DFT results

Cr3Si-type PtNb₃(211) surface
functional: DFT (r2SCAN)
specific surface energy: 2.54 J/m2

Ba3SnTeS4 in Cmcm, Sb on Sn's site
functional: hybrid DFT (HSE06)
remark: further charges may be stable
E(+/-) - E_VBM: 1.65 eV
E_CBM - E(+/-): 1.11 eV

Al₅Ag₃ in Pmmm
functional: DFT (PBEsol)
frequency of the lowest Γ-point optical mode (negative values denote imaginary frequencies): 47.86 cm-1

Ta₃ULi₂N₆ in C2/m
functional: hybrid DFT (HSE06)
calculated band-gap energy: 0.00 eV

AlFe₂O₄ in P4₁22
functional: r2SCAN+U
E above hull: 12 meV per atom
calculated density: 4.67 g/cc

PdRhFe₆ in Cmmm
functional: DFT (r2SCAN)
real permittivity ε′ at 633 nm: -6.4
imaginary dielectric function ε2(633 nm): 20

BiFeB₂O₆ in R3̄
functional: r2SCAN+U
average on-site force constant of Bi: 151 N/m
average on-site force constant of Fe: 238 N/m
average on-site force constant of B: 598 N/m
average on-site force constant of O: 306 N/m

Pt₂CaO₅ in P1̄, non-spin-polarized
functional: DFT (r2SCAN)
calculated density: 7.98 g/cc
crystal binding energy relative to isolated atoms: 4.78 eV atom⁻¹

Sn₃YS₆ in P2₁/m
functional: DFT (r2SCAN)
n(Y 4d) per atom summed over filled states: 1.7
n(Sn 5s) per atom summed over filled states: 1.5
mean energy of the filled tin 5s states measured from the Fermi level: -7.04 eV
n(Sn 5p) per atom summed over filled states: 1.8
n(S 3p) per atom summed over filled states: 4.6
mean energy of the filled sulfur 3p states measured from the Fermi level: -3.30 eV

TiCo4Zn3 in I4/mmm
functional: r2SCAN+SOC
Co orbital moment for magnetization along [1 1̄ 0]: 0.069 Bohr magnetons
μ_orb of Co (spins ∥ c): 0.053 Bohr magnetons

MoTa, (001)-cut slab, roughly 11 Å in thickness, a {110} face of the cubic parent, outermost tantalum substituted with niobium
functional: DFT (PBEsol)
density of states N(E) averaged over approximately EF ± 0.2 eV: 0.761 states/eV per atom

SnCdP₂ chalcopyrite
functional: HSE06+SOC
undoped Seebeck coefficient at 900 K in the density-of-states scattering model: -684 uV/K

PdNiLa in P6̄m2
functional: DFT (r2SCAN)
bare Drude plasma energy: 3.15 eV
ħω of the lowest plasmon: 8.95 eV
αs (opaque sample): 44 %
daylight transmittance of a 10 nm film: 21 %
energy width ΔE of the hyperbolic window: 0.00 eV
interband ε2 averaged over 800–2500 nm: 28

RhGaO₃ in R3̄
functional: DFT (r2SCAN)
static dielectric constant ε0: 13.4

HfO₂ in Pca2₁, defect pair of a scandium-on-hafnium substitution and the hydrogen interstitial
functional: DFT (r2SCAN)
E(+/0) - E_VBM: -0.09 eV
E(0/2-) - E_VBM: 3.45 eV

Ir₂Mg₂Ba in I4/mmm
functional: DFT (r2SCAN)
DOS at EF: 0.16 per eV per atom

Y4CuZn2Ga in R-3m
functional: DFT (r2SCAN)
average Bader volume per Y atom: 17.2 Å³
average Bader volume per Cu atom: 26.5 Å³
average Bader volume per Zn atom: 26.4 Å³
average Bader volume per Ga atom: 29.8 Å³

SnSc₆Sb₅ in C2/m
functional: r2SCAN+rVV10
remark: metallic, and in good metals electrons carry most of the heat
bulk-to-shear modulus ratio: 2.10
compressional wave velocity: 4.62 km/s
transverse sound velocity: 2.49 km/s
average speed of sound: 2.78 km/s
Debye characteristic temperature: 283 K
minimum lattice thermal conductivity: 0.62 W/m-K

hexagonal TaSi₂(101̄0) on tetragonal Sr₃Ti₂O₇(001)
functional: r2SCAN+rVV10
closest atomic contact across the interface: 1.95 angstrom
potential step due to the interface dipole: 2.41 eV

Sr₇ZrB₆O₁₈ in R3̄, beryllium-on-boron substitution
functional: r2SCAN with HSE06 band edges
no. of unpaired e⁻ (charge +1): 0.00
no. of unpaired e⁻ (charge 0): 1
no. of unpaired e⁻ (charge -1): 0.00

CuPt-ordered Ga₂AsP in R3m, phosphorus-on-gallium antisite defect, Wyckoff position 3a at (0, 0, 0), chemical potentials most favourable to the defect
functional: r2SCAN with HSE06 band edges
defect formation energy with EF halfway between the VBM and CBM: 2.31 eV

Pt₂PdRh₉ in P4/mmm
functional: DFT (r2SCAN)
distance between nearest rhodium atoms: 2.70 angstrom
NN Rh–Pd separation: 2.71 angstrom
NN Rh–Pt separation: 2.71 angstrom

NaPTeO₅ in P1̄
functional: DFT (r2SCAN)
frequency of the most intense IR-active phonon: 891 cm-1
maximum IR mode intensity: 2090 km/mol
total infrared intensity: 7109 km/mol
highest LO frequency of the IR-active modes: 1207 cm-1

Tl2AgPdCl6 in I4/m
functional: r2SCAN+rVV10
NN Pd–Cl separation: 2.41 angstrom
NN Ag–Cl separation: 2.56 angstrom
NN Tl–Cl separation: 3.36 angstrom

In₂Au₂Pd₃ in C2/m
functional: DFT (r2SCAN)
bare Drude plasma energy: 6.89 eV
lowest principal unscreened plasma frequency: 6.27 eV
negative of the ratio of the real to the imaginary part of the permittivity at 633 nm: 0.66
αs (opaque sample): 32 %
daylight transmittance of a 10 nm film: 37 %
energy width ΔE of the hyperbolic window: 0.00 eV

ReNaO₄ in I4₁/amd
functional: MACE-MPA-0 (machine-learned potential)
formation energy per atom: -1.95 eV atom⁻¹
experiment: ReNaO4 (I41/a): formation enthalpy = -1042 kJ/mol (298.15 K)

ZnNiHf₄ in P4/mcc
functional: DFT (r2SCAN)
n(Hf 5d) per atom summed over filled states: 3.2
mean energy of the filled hafnium 5d states measured from the Fermi level: -1.58 eV
n(Ni 3d) per atom summed over filled states: 8.8
mean energy of the filled nickel 3d states measured from the Fermi level: -2.57 eV
n(Zn 3d) per atom summed over filled states: 9.9
mean energy of the filled zinc 3d states measured from the Fermi level: -7.36 eV

Cd₅Se₄S in P3m1
functional: r2SCAN+rVV10 and r2SCAN
maximum squared thickness-shear coupling factor: 3.9 %
maximum effective transverse piezoelectric stress constant of a clamped thin film: 0.37 C m⁻²
largest piezoelectric energy harvesting (PEH) figure of merit: 1.6 GPa

RhWNb₆ in Pm3̄
functional: DFT (r2SCAN)
R(450 nm): 63 %
R(550 nm): 66 %
R(633 nm): 67 %
R(650 nm): 67 %

MgSnTeO6 in P321
functional: r2SCAN+SOC
VB spin splitting: 5 meV
magnitude of the conduction-band spin splitting: 0.00 meV

Bi₂AgO₄ in P4/ncc, 300 K
functional: DFT (r2SCAN)
phonon frequency at which cumulative κ_lat reaches 50% of the total: 32 cm-1
phonon frequency at which cumulative κ_lat reaches 90% of the total: 129 cm-1

BiGaTeO6 in P312
functional: DFT (r2SCAN)
bismuth electric field gradient (Vzz): -9.90 ×10²¹ V/m²
electric field gradient asymmetry η at the bismuth nucleus: 0.00
magnitude of the Bi quadrupole coupling constant: 101 MHz
highest ν_NQR(Bi): 16.8 MHz
gallium electric field gradient (Vzz): 2.15 ×10²¹ V/m²
electric field gradient asymmetry η at the gallium nucleus: 0.00